{"compound": "NbVO5", "space_group": "Pnma", "method": "the RPA on two polymorphs", "correction by the RPA to the energy above the start [meV per atom]": 0.0, "energy above the start by the RPA [meV per atom]": 0.0}